zinc-blende MgS by LDA => cell volume (8 atoms) 179.5 Å³
RbMnF4 in P4/mmm, tetragonal by PBE => unit cell volume 100.4 Å³, number of formula units Z 1
PaOIBr in R3m, rhombohedral by r²SCAN+rVV10 => unit cell volume (hexagonal axes) 304.6 Å³, number of atoms in the cell 12, volume per atom 25.38 Å³
B2AsSb in P3m1, trigonal by PW91 => unit cell volume 66.13 Å³, number of formula units Z 1